formula  symmetry  method  ħω_ph at 50% of cumulative ρ(77 K) [meV]
B33 HfNi  Cmcm  r2SCAN  10
ScZrSnC  P63mc  r2SCAN  12
SrAu₂Al₅  Immm  r2SCAN  11
Sm₃Ru₂Ge₄  C2/m  r2SCAN  12
NiBi₂  C2/m  r2SCAN  7.5
AsTe  Fm3̄m  PBEsol with spin–orbit coupling  12
Zr₄GaC₂  Cmcm  r2SCAN  17
CaPtSi  P2₁3  r2SCAN  8.4
Ho₂AlSi₂  Immm  r2SCAN  14
Ti₅CN₄  R3̄m  r2SCAN  24
Y₂CuAuAl₆  P4mm  PBEsol with spin–orbit coupling  11
Au2InGa2  P63/mmc  r2SCAN  7.3